Within PBEsol, the Co-Pd-Ni compound Co<sub>6</sub>PdNi [P3m1, no. 156] is found to have a unit cell volume of 88.27 Å³, a number of atoms in the cell of 8 and a volume per atom of 11.03 Å³.
MnFe2Ni9 [P-3m1] was studied in SevenNet-l3i5 (machine-learned potential), where its volume of the conventional unit cell (Z = 1) equals 133.0 Å³ and its volume per atom equals 11.08 Å³.
AlGa<sub>3</sub>S<sub>4</sub>Cl<sub>4</sub> [Cm, no. 8] was studied in PET-OMAD-S+D3(BJ) (machine-learned potential), where its cell volume V equals 530.4 Å³ and its number of formula units Z equals 2.
Within HSEsol, the niobium vanadium boride Nb<sub>2</sub>VB<sub>4</sub> [Immm, no. 71] is found to have a conventional cell volume (Z = 2) of 134.6 Å³.
Within PBEsol, AlAsO4 [Cmcm] is found to have a cell volume (24 atoms) of 255.1 Å³ and a volume per atom of 10.63 Å³.
Within PBE0, coloradoite (mercury(II) telluride) is found to have a unit-cell volume of 282.0 Å³ and a number of atoms in the cell of 8.
Within r²SCAN, RbK3Nb3SbO12 [Cm] is found to have a unit cell volume of 513.6 Å³ and a number of formula units Z of 2.
the indium aluminum sulfide InAlS<sub>2</sub> [Ima2, no. 46] was studied in r²SCAN+rVV10, where its volume of the unit cell equals 374.3 Å³ and its number of formula units Z equals 4.